Li(100) (Im-3m) grown on Zr3Ge(100) (P42/n) was studied in r2SCAN+rVV10, where its work of separation equals 1.79 J/m², its shortest distance across equals 2.51 Å and its contact potential equals -0.773 eV. Bi2Se3(0001) (R-3m) grown on GeSb2Te4(0001) (R-3m) was studied in r2SCAN+rVV10, where its work of separation equals 0.33 J/m² and its shortest distance across equals 3.73 Å.